DFT results

strontium nickel germanide SrNiGe (Pnma) / DFT-PBE / magnetic moment per formula unit 0.00 μB
lutetium hafnate (P1) / DFT-HSE06 / net moment 0.00 μB/formula unit
Cd2 Hg1 S1 Te2 (Cmc21) / r²SCAN+rVV10 / net magnetic moment 0.00 μB per formula unit
VReMn intermetallic (I4mm) / DFT-r2SCAN / total magnetic moment per formula unit 0.00 μB
PuGaSn (P6/mmm) / DFT (LDA) (remark: another spin order may be lower) / total magnetic moment 5.59 μB/formula unit
NiCo4Pd (P2/m) / DFT-HSE06 (remark: another spin order may be lower) / net moment 9.58 μB/formula unit
CsCu3S2 (P-3m1) / r²SCAN+rVV10 / net moment 0.00 μB/formula unit
Zr3Cu4Si4 (Immm) / DFT-r2SCAN / total magnetic moment 0.00 μB/formula unit